Computed values

formula	symmetry	method	remark	result
Nb2PS10	P2_12_12, No. 18	r2SCAN and r2SCAN+rVV10	-	highest polar longitudinal optical phonon frequency 624 1/cm
RhPtZn6	Pmm2, No. 25	r2SCAN	-	electric field gradient Vzz at Rh 2.07 ×10²¹ V/m²
Tl8S3I2	C2/m, No. 12	r2SCAN+rVV10	-	dNN(Tl–S) 2.90 angstrom; dNN(Tl–I) 3.21 angstrom
film of Ca3Au on Ga2AsP(001)	-	r2SCAN with HSE06 band edges	this method failed its lab check	n-type barrier height 0.91 eV; p-type barrier height 0.90 eV